DFT results

[r2SCAN+U] melilite-type MnBa₂Si₂O₇ (remark: with a line 94% as strong at 973 cm⁻¹): strongest infrared line = 888 cm⁻¹
[r2SCAN+rVV10] tetragonal In₄CoCu₁₁S₁₆ (No. 115) (remark: the magnetic order is undecided): largest atomic moment = 2.15 μB, magnetisation = 0.04 T, size of the spin polarisation at Fermi level = 11 %, lead of parallel spins over the best other order = 3 meV per magnetic atom
[r²SCAN] zinc-blende SiGe, Ge vacancy (V_Ge), modeled as an ordered alloy (remark: v_Ge(+1) can rearrange into a lower defect; v_Ge(0) can rearrange into a lower defect; at or just beyond a band edge in HSE06): transition level above valence band (+1/0) = -0.11 eV
[r²SCAN] YBi(PO4)2 (I-4m2): largest shear thickness coupling k2 = 3.5 %, largest clamped film e31f = 0.68 C/m², largest harvesting figure = 3.8 GPa
[PBEsol] monoclinic TlLa₂NaS₄ (No. 10): volume = 26.8 Å³/atom
[r²SCAN] tetragonal Al₂Ba₂CsF₁₁ (No. 139): density = 4.28 g/cm³, energy above competing phases = -4 meV/atom, cohesive energy = 5.30 eV/atom
[r²SCAN] rhombohedral Sc₂BiLaO₆ (No. 146), fixed LaBiAl₂O₆ cell: lowest optical phonon at the zone centre (negative if imaginary) = 63.14 cm⁻¹
[r²SCAN] hexagonal IrNbP (No. 189): interband ε2 (3 eV) = 19, interband ε2 (5 eV) = 12